Calculated properties

## Nb2Sr4O9 [P6_3/m], free holes
HSE06+SOC results
thermoelectric power (TEP) at 600 K with doping of 1e+18 per cubic centimetre: 793 uV/K
thermoelectric power (TEP) at 600 K with doping of 1e+19 per cubic centimetre: 595 uV/K
thermoelectric power (TEP) at 600 K with doping of 1e+20 per cubic centimetre: 396 uV/K
thermoelectric power (TEP) at 600 K with doping of 1e+21 per cubic centimetre: 196 uV/K

## PbFeV5O11 [Cmc21]
r²SCAN+U results
V/N: 10.8 Å^3/atom

## Ca2AlTiO5 [Ima2]
r²SCAN results
remark: the magnetic order is undecided
net magnetization: 0.11 Bohr magnetons per atom

## PdZrMg [P-62m]
r²SCAN results
Zr 4d contribution to N(EF) in states per eV per Zr atom: 1.38
Pd 4d contribution to N(EF) in states per eV per Pd atom: 0.17

## FeAcNaH6 [P3m1]
HSE06 results
calculated band-gap energy: 3.05 eV

## orthorhombic Sb2Se3 [Pnma]
r²SCAN and r²SCAN+rVV10 results
maximum polar-mode LO frequency ωLO: 231 cm-1

## Y9In3O2 [P-3m1]
r²SCAN results
net magnetization: 0.23 Bohr magnetons per atom

## chalcopyrite MgSiP2 [I-42d]
HSE06 results
CBM effective mass: 0.34 m_0

## NpAlBa2Te5 [Cmc2_1]
r²SCAN+rVV10 results
principal EFG component Vzz at the Al site: -1.37 ×10²¹ V/m²
Al quadrupolar asymmetry parameter ηQ: 0.32
magnitude of the Al quadrupole coupling constant: 4.85 MHz
maximum aluminum nuclear quadrupole resonance (NQR) frequency: 1.43 MHz

## junction between K0.5Ag0.5TaO3 and LaGaO3 on a (001) SrTiO3 substrate
a dielectric-dependent hybrid+SOC results
valence-band offset (K0.5Ag0.5TaO3 minus LaGaO3): 0.362 eV
calculated Eg(K0.5Ag0.5TaO3): 3.496 eV
calculated Eg(LaGaO3): 5.777 eV

## interface between a-Nb0.7La0.3O2.2 and 4H-SiC
r²SCAN with hybrid band edges results
remark: a learned potential made the glass
valence-band offset (4H-SiC minus Nb0.7La0.3O2.2): 2.336 eV

## In2Pd4Ca3 [C2/m]
r²SCAN results
width of the hyperbolic region: 0.00 eV
mean interband ε″ (800–2500 nm): 26

## TiAsTe [Immm]
r²SCAN results
Ti 3d contribution to N(EF) in states per eV per Ti atom: 0.19
As 4s contribution to N(EF) in states per eV per As atom: 0.002
As 4p contribution to N(EF) in states per eV per As atom: 0.056
Te 5s contribution to N(EF) in states per eV per Te atom: 0.001
Te 5p contribution to N(EF) in states per eV per Te atom: 0.089

## Fe3MnZr2 [R-3m]
PBEsol+DMFT at 600 K with a fixed double counting, paramagnetic results
band gap of the paramagnetic state from DMFT: 0.0 eV
effective mass enhancement from dynamical mean-field theory: 2.48
DMFT electronic specific heat coefficient per formula unit: 59.9 mJ/(mol K²)
maximum instantaneous local moment along a single axis (DMFT): 2.65 μB
largest long-time local moment (z component, paramagnetic DMFT): 1.77 μB

## Al2Ni4HfLa [P-6m2]
r²SCAN results
La 5d contribution to N(EF) in states per eV per La atom: 1.21
La 4f contribution to N(EF) in states per eV per La atom: 0.089
Hf 5d contribution to N(EF) in states per eV per Hf atom: 0.80
Ni 3d contribution to N(EF) in states per eV per Ni atom: 0.41
Al 3p contribution to N(EF) in states per eV per Al atom: 0.57

## RbSeH·H2O [Cmc2_1]
r²SCAN+rVV10 results
rubidium 4p occupation number per atom: 6.0
band center ε_4p − E_VBM of occupied Rb states: -10.24 eV
oxygen 2p occupation number per atom: 5.0
band center ε_2p − E_VBM of occupied O states: -4.66 eV
hydrogen 1s occupation number per atom: 0.5
band center ε_1s − E_VBM of occupied H states: -5.90 eV